Simulation summary

| compound | space group | functional | permittivity at 633 nm (ε1) | permittivity at 633 nm (ε2) |
|---|---|---|---|---|
| rhombohedral Sc8PTe3Se3 | R-3m, #166 | r²SCAN | -2.2 | 8.7 |
| CaAu9Bi2 | R-3m | r²SCAN | -2.4 | 19 |
| monoclinic Li5Si2As4 | C2/m, #12 | r²SCAN | 8.9 | 0.56 |
| orthorhombic Nb-Ag compound Nb5Ag | Cmmm, #65 | r²SCAN | -10 | 29 |
| hexagonal Gd-Os compound GdOs2 | P6_3/mmc, #194 | r²SCAN | -4.1 | 34 |
| CoAl3 | P63/mmc | r²SCAN | 16 | 21 |
| hexagonal zirconium copper phosphide Zr6CuP2 | P-62m, #189 | r²SCAN | 1.8 | 23 |
| tetragonal yttrium niobium iridium germanide Y2NbIr4Ge3 | P-4m2, #115 | r²SCAN | 8.1 | 15 |